Simulation summary

compound	space group	case	method	remark	total magnetic moment per atom [Bohr magnetons per atom]	experimental value
CuMg₃₁O₃₂	Pm3̄m, cubic	-	r2SCAN meta-GGA	-	0.02	-
Ni₉SbAs₂	P4/mmm, tetragonal	-	r2SCAN meta-GGA	-	0.28	-
magnesium silicide	P4₂/mnm, tetragonal	-	r2SCAN meta-GGA	-	0.00	-
NiPt	P2/m, monoclinic	+3% uniaxial deformation along [001]	vdW-DF2	-	0.45	unstrained NiPt (disordered, Fm-3m): saturation moment per atom 0.25 μB (disordered, vibrating sample magnetometer)
Y₃BiRu₄O₁₄	R3̄m, rhombohedral	-	r2SCAN meta-GGA	-	0.00	-
FePd₆Pt₅	Immm, orthorhombic	-	r2SCAN meta-GGA	-	0.56	-
low-cristobalite aluminium phosphate	C222₁, orthorhombic	-	r2SCAN meta-GGA	-	0.00	-
RhAl₃₁Sb₈As₂₄	R3m, rhombohedral	-	r²SCAN+rVV10	-	0.00	-
PaOI₂	R3m, rhombohedral	-	r²SCAN+rVV10	the magnetic order is undecided	0.25	-
Ag₂CoI₄	P4̄2m, tetragonal	magnetic ordering: UUD	rVV10	-	0.14	-
Si₉CO₂₀	I4̄, tetragonal	-	PBE0	-	0.00	-
Ba₂PtNi(112̄0) slab	R3m, rhombohedral	6.5 Å thick	DFT (PBEsol)	-	0.09	-